First-principles data

In6PtGe2O9 (Fm-3m), O_i defect, under the most favorable growth conditions for the defect | r2SCAN with HSE06 band edges | formation energy in the +1 charge state with the Fermi level at the valence band maximum 1.81 eV | formation energy in the 0 charge state with the Fermi level at the valence band maximum 2.66 eV | formation energy in the -1 charge state with the Fermi level at the valence band maximum 4.25 eV
CaGeO3 garnet, Va_Ca defect, at (0.12, 0.0, 0.25), Wyckoff 16f, defect E_form minimized over allowed chemical potentials | r2SCAN with HSE06 band edges (remark: further charges may be stable) | formation energy in the +4 charge state with the Fermi level at the valence band maximum 3.52 eV | formation energy in the +2 charge state with the Fermi level at the valence band maximum 3.07 eV | formation energy in the +1 charge state with the Fermi level at the valence band maximum 3.64 eV | formation energy in the 0 charge state with the Fermi level at the valence band maximum 4.58 eV | formation energy in the -1 charge state with the Fermi level at the valence band maximum 5.61 eV | formation energy in the -2 charge state with the Fermi level at the valence band maximum 7.71 eV
half-Heusler BiNiSc, Va_Bi defect, under the most favorable growth conditions for the defect | r2SCAN with HSE06 band edges | formation energy in the +1 charge state with the Fermi level at the valence band maximum 3.63 eV | formation energy in the 0 charge state with the Fermi level at the valence band maximum 3.61 eV | formation energy in the -1 charge state with the Fermi level at the valence band maximum 3.71 eV
MgBaO2 (Cmcm), O_i defect, under the most favorable growth conditions for the defect | r2SCAN with HSE06 band edges (remark: further charges may be stable) | formation energy in the 0 charge state with the Fermi level at the valence band maximum 1.40 eV | formation energy in the -1 charge state with the Fermi level at the valence band maximum 4.14 eV | formation energy in the -2 charge state with the Fermi level at the valence band maximum 7.48 eV
VTa9O25 (I-4), Va_Ta defect, 8g site at (0.12, 0.68, 1.0), under growth conditions most favorable to the defect | r2SCAN with HSE06 band edges (remark: further charges may be stable) | formation energy in the +3 charge state with the Fermi level at the valence band maximum 3.11 eV | formation energy in the +2 charge state with the Fermi level at the valence band maximum 3.86 eV | formation energy in the +1 charge state with the Fermi level at the valence band maximum 5.46 eV | formation energy in the 0 charge state with the Fermi level at the valence band maximum 6.68 eV | formation energy in the -1 charge state with the Fermi level at the valence band maximum 7.89 eV | formation energy in the -2 charge state with the Fermi level at the valence band maximum 10.76 eV
Ga3InSe4 (P63mc), Va_Se defect, 2b site (1/3, 2/3, 0.46), under the growth conditions most favorable for the defect | r2SCAN+rVV10 with HSE06 band edges (remark: further charges may be stable) | formation energy in the 0 charge state with the Fermi level at the valence band maximum 0.42 eV | formation energy in the -1 charge state with the Fermi level at the valence band maximum 1.75 eV
kesterite SnZnAg2Te4, H_i defect, under the most favorable growth conditions for the defect | r2SCAN+rVV10 with HSE06 band edges | formation energy in the +1 charge state with the Fermi level at the valence band maximum 1.26 eV | formation energy in the -1 charge state with the Fermi level at the valence band maximum 2.46 eV
Al2Y4O9 (P21/c), Y_Al defect, lattice site 4e (0.35, 0.68, 0.89), growth environment where the defect forms most readily | r2SCAN with HSE06 band edges | formation energy in the +2 charge state with the Fermi level at the valence band maximum 0.08 eV | formation energy in the +1 charge state with the Fermi level at the valence band maximum 0.44 eV | formation energy in the 0 charge state with the Fermi level at the valence band maximum 1.73 eV | formation energy in the -1 charge state with the Fermi level at the valence band maximum 7.42 eV | formation energy in the -2 charge state with the Fermi level at the valence band maximum 13.20 eV